According to PBEsol, InAl2As3 [P3m1] has a minimum optical phonon frequency ω_min at the Γ point (imaginary modes negative) of 46.52 cm⁻¹, a mean κ_lat (T = 300 K) of 20.06 W/(m K), a lattice thermal conductivity perpendicular to the c axis at 300 K of 23.89 W/(m K), a phonon thermal conductivity along the c-axis at 300 K of 12.39 W/(m K) and an average lattice thermal conductivity of the isotopically pure crystal at 300 K of 20.08 W/(m K).

At the LDA level, ScPt₂ [Fd3̄m, No. 227] shows a minimum optical phonon frequency ω_min at the Γ point (imaginary modes negative) of -64.27 cm⁻¹.